{"formula": "IrRhBaSb2", "sg": "I-4m2, no. 119", "xc": "r2SCAN+rVV10", "unit cell volume (10 atoms) [Å³]": 245.0}
{"formula": "Co3Al2B2", "sg": "P2/m", "xc": "DFT-r2SCAN", "unit cell volume (14 atoms) [Å³]": 135.4}